AgAl(S0.375Se0.625)2 (No. 122), statistically disordered mixed crystal; r2SCAN meta-GGA; mixing energy: 5.2 meV/atom; interaction parameter: 0.044 eV per shared site; density: 4.60 g/cm³; volume above Vegard's law: -0.2 %
trigonal Al6AsP2Sb3 (No. 156); PET-OMat-S (machine-learned potential); lowest optical phonon at the zone centre (negative if imaginary): 36.18 cm⁻¹; mean lattice thermal conductivity at 300 K: 16.35 W/(m K); lattice thermal conductivity across the c axis at 300 K: 19.66 W/(m K); lattice thermal conductivity along the c axis at 300 K: 9.714 W/(m K); mean lattice thermal conductivity at 300 K with a single isotope of each element: 16.50 W/(m K)
monoclinic caesium superoxide (No. 12); r2SCAN meta-GGA; shear modulus: 8.2 GPa; Young's modulus: 21.7 GPa; Poisson ratio: 0.32; density: 3.88 g/cm³; hydrostatic bulk modulus: 20.0 GPa; universal anisotropy index: 3.3 [measured: CsO2 (I4/mmm): density 3.77 g/cm³ (292 K, pycnometry in toluene)]
hexagonal yttrium magnesium aluminum sulfide Y3MgAlS7 (No. 173); r2SCAN meta-GGA; highest polar longitudinal frequency: 499 cm-1
monoclinic CZSiS (No. 7), silicon monovacancy; HSE06 hybrid DFT (remark: further charges may be stable); transition level above valence band (+2/+1): 0.49 eV; transition level below conduction band (+2/+1): 2.56 eV; transition level above valence band (-1/-2): 1.39 eV; transition level below conduction band (-1/-2): 1.66 eV
Ta6S (P-1); r2SCAN meta-GGA; unscreened plasma energy of free electrons: 2.00 eV; least unscreened plasma energy over polarisations: 1.70 eV; lowest plasmon: 22.13 eV; sunlight absorbed by an opaque piece: 42 %; daylight through a 10 nm film: 17 %; width of hyperbolic range: 0.00 eV
Zr3Pd5 (P4/mmm), +2.25% uniaxial strain along [110], other dimensions held; r²SCAN-L; computed band gap: 0.00 eV
tetragonal barium platinum phosphide BaPt2P(116) surface (No. 141), BaPtP-terminated, with Pt beneath and, on the other side, Pt-terminated, with BaPtP beneath; r²SCAN+rVV10; mean surface energy: 1.02 J/m²; mean tensile surface stress averaged over directions: 1.1 N/m
eulytine (bismuth orthosilicate), n-type carriers; HSE06 with spin–orbit coupling; Seebeck coefficient at 300 K (doping 1e+18 per cm³): -706 μV/K; Seebeck coefficient at 300 K (doping 1e+19 per cm³): -507 μV/K; Seebeck coefficient at 300 K (doping 1e+20 per cm³): -308 μV/K; Seebeck coefficient at 300 K (doping 1e+21 per cm³): -110 μV/K
film of MgF2(110) on CoSi2(110); r²SCAN+rVV10 (remark: an idealized interface; this method failed its lab check); inverse interface capacitance with relaxed ions: -0.2 m²/F; added equivalent oxide thickness with relaxed ions: -0.1 Å
orthorhombic aluminium orthovanadate (No. 63); r2SCAN meta-GGA; hole mass (harmonic mean over directions): 1.923 m_e
trigonal mercury tungsten molybdenum selenide Hg2W3MoSe8 (No. 164), temperature: 300; r²SCAN+rVV10; lattice thermal conductivity in its best direction at 300 K by the Boltzmann equation in r2SCAN: 11.25 W/(m K); mean lattice thermal conductivity with one isotope of each element at 300 K by the Boltzmann equation in r2SCAN: 8.13 W/(m K); share of the heat-carrying phonons' scattering that is by four-phonon collisions at 300 K by the Boltzmann equation in r2SCAN: 9.0 %; free path beyond which half of the heat is carried at 300 K by the Boltzmann equation in r2SCAN: 50.2 nm; lattice thermal conductivity along a at 300 K by the Boltzmann equation in r2SCAN: 11.25 W/(m K); lattice thermal conductivity along b at 300 K by the Boltzmann equation in r2SCAN: 11.25 W/(m K)
monoclinic scandium tantalum sulfide ScTaS4 (No. 10), hole transport; HSE06 with spin–orbit coupling; highest power factor over relaxation time (300 K): 13 ×10¹⁰ W/(m K² s); highest power factor over relaxation time (600 K): 34 ×10¹⁰ W/(m K² s); highest power factor over relaxation time (900 K): 58 ×10¹⁰ W/(m K² s)
film of CoSi(111) on ZrGeTe4(010); r²SCAN+rVV10; shortest distance across: 2.42 Å; interface dipole: 0.46 eV
double perovskite Ca2INaO6, calcium monovacancy, in equilibrium with the host's decomposition products; r²SCAN with HSE06 band edges; formation energy with Fermi level at valence band top (charge +3): 2.52 eV; formation energy with Fermi level at valence band top (charge +2): 2.89 eV; formation energy with Fermi level at valence band top (charge +1): 3.67 eV; formation energy with Fermi level at valence band top (charge -1): 5.72 eV; formation energy with Fermi level at valence band top (charge -2): 7.92 eV
tetragonal ordered Ge0.5Si0.5S2 (No. 82); PET-OMat-S (machine-learned potential); lowest optical phonon at the zone centre (negative if imaginary): 95.19 cm⁻¹; mean lattice thermal conductivity at 300 K: 7.914 W/(m K); lattice thermal conductivity across the c axis at 300 K: 7.579 W/(m K); lattice thermal conductivity along the c axis at 300 K: 8.583 W/(m K); mean lattice thermal conductivity at 300 K with a single isotope of each element: 8.064 W/(m K)
tetragonal Pd-In compound Pd7In (No. 139); DFT (PBEsol); elastic constant C33: 225.5 GPa; elastic constant C44: 81.69 GPa; Poisson's ratio (Hill average): 0.373; longitudinal speed of sound in a polycrystal: 4.668 km/s; transverse speed of sound in a polycrystal: 2.099 km/s; elastic Debye temperature: 285.4 K
triclinic nickel tantalum chloride NiTa2Cl12 (No. 2), uniaxial strain ∥ [100]: -1.2%; HSE06 hybrid DFT; magnetic moment: 0.13 μB/atom
film of Y2C(0001) on HfRu(110); r²SCAN+rVV10; work of separation: 2.90 J/m²; shortest distance across: 2.88 Å; contact potential: -0.566 eV
tetragonal La-Zr-Zn compound LaZr2Zn (No. 99); r2SCAN meta-GGA; elastic constant (C11): 96.6 GPa; elastic constant (C12): 26.6 GPa; elastic constant (C13): 57.8 GPa; elastic constant (C33): 86.4 GPa; elastic constant (C44): 36.5 GPa; elastic constant (C66): 38.5 GPa
PdSnSb2 (Cmmm); HSE06 hybrid DFT; lowest optical phonon at the zone centre (negative if imaginary): 46.59 cm⁻¹
tetragonal nickel platinum silicide Ni5Pt3Si4 (No. 121); optB88-vdW; volume: 13.9 Å³/atom
Ba2SrCaS4 (P2/m); r²SCAN+SOC; volume: 29.1 Å³/atom
CaNi4O8 (R-3m), -0.5% uniaxial strain along [0001]; v2-sregTM; density of states within about 0.4 eV of the Fermi level: 0.427 states/eV per atom; spin polarisation near the Fermi level: 26.24 %; largest spin moment on one atom: 1.537 μB